compound, space group, functional, remark, result
Ga2NSb, Cm, PET-OMAD-S (machine-learned potential), -, unit cell volume (Z = 4) 305.5 Å³; volume per atom 19.10 Å³
LaSF, P-6m2, r²SCAN, -, unit-cell volume (3 atoms) 59.76 Å³
Au3Zn8, C2/m, r²SCAN, -, unit cell volume 326.3 Å³; number of atoms in the cell 22
ZrSi5C4Ge2, P3m1, PBEsol, -, unit cell volume 168.3 Å³; number of atoms in the cell 12; volume per atom 14.02 Å³
Cu2Br3Cl, Pm, HSE06+D3(BJ), doubtful, conventional cell volume 142.5 Å³; number of formula units Z 1
Pt8Zr, I4/mmm, GFN1-xTB (tight binding), -, unit cell volume 323.7 Å³; number of formula units Z 2; volume per atom 17.98 Å³
NbWAl6, P4/mmm, rev-vdW-DF2, -, cell volume 124.3 Å³; number of formula units Z 1
c-TiS2, -, SG4, -, unit cell volume (Z = 16) 881.3 Å³; volume per atom 18.36 Å³